Ba2ZrSbO6 [R3] by r²SCAN with independent particles and HSE06's gap, at 589 nm -> birefringence at 589 nm (if below the direct band gap) 0.047, sub-direct-gap refractive index n(589 nm) 2.22
LaMgZnNbN₄ [Cc, no. 9] by r²SCAN with independent particles and HSE06's gap, at 589 nm -> birefringence at 589 nm (if below the direct band gap) 0.078, sub-direct-gap refractive index n(589 nm) 2.66